Calculated properties

When the (130) facet of Y11Ag4In9 (space group Cmmm) is calculated with r2SCAN meta-GGA, the surface energy is 1.1 J/m2. When the (21-32) facet of SrAl5 (space group P6/mmm) is calculated with r²SCAN+rVV10, the surface energy is 1.0 J/m2.